Simulation summary

Formula  Space group  System  Method  Remark  Result
PdAu2Te4  #74  -  r2SCAN+rVV10  -  mean Bader effective charge Q_B of Pd -0.12 e; mean Bader effective charge Q_B of Au -0.26 e; mean Bader effective charge Q_B of Te 0.16 e
Ag3O  #162  electrons in the conduction band  r2SCAN+SOC  The undoped crystal's own electrons and holes change the coefficient by 10 μV/K or more up to 10²⁰ per cm³ at 300 K, up to 10²¹ at 600 K and up to 10²¹ at 900 K, and the second set's often at heavier doping and lower temperature too. Those values hang on the overlap, and on giving electrons and holes the same relaxation time. r2SCAN can close a real gap. HSE06 gives these bands no gap  thermopower at room temperature for a doping level of 1e+18 cm⁻³ -7 μV K⁻¹; thermopower at room temperature for a doping level of 1e+19 cm⁻³ -7 μV K⁻¹; thermopower at room temperature for a doping level of 1e+20 cm⁻³ -7 μV K⁻¹; thermopower at room temperature for a doping level of 1e+21 cm⁻³ -15 μV K⁻¹